Calculated properties

Sc₄GeBiSe₂ in P2/m, #10 by DFT (r2SCAN) -> bulk elastic modulus 76 GPa
wurtzite cadmium selenide, selenium 3d core state, reference: 2H-NbSe2, in space group 194 by DFT (r2SCAN) -> binding energy with respect to the top of the valence band 53.11 eV, binding energy shift ΔEB 0.01 eV, core-level shift in the initial-state approximation -0.66 eV, screening contribution to ΔEB 0.67 eV
BaAsF₅ in Pbcm, #57 by DFT (r2SCAN) -> average vibrational frequency of the barium atoms 102 cm-1, average vibrational frequency of the arsenic atoms 220 cm-1, average vibrational frequency of the fluorine atoms 254 cm-1
SnTe (tin telluride) in Pnma, #62, electrons as charge carriers by r2SCAN + SOC (remark: The undoped crystal's own electrons and holes change the coefficient by 10 μV/K or more up to 10¹⁸ per cm³ at 300 K, up to 10¹⁹ at 600 K and up to 10¹⁹ at 900 K, and the second set's often at heavier doping and lower temperature too. Those values hang on the gap, and on giving electrons and holes the same relaxation time. r2SCAN usually makes a gap too narrow. HSE06 gives these bands a gap of 0.37 eV) -> S (600 K, doping 1e+18 cm⁻³) -122 μV/K, S (600 K, doping 1e+19 cm⁻³) -254 μV/K, S (600 K, doping 1e+20 cm⁻³) -127 μV/K, S (600 K, doping 1e+21 cm⁻³) -56 μV/K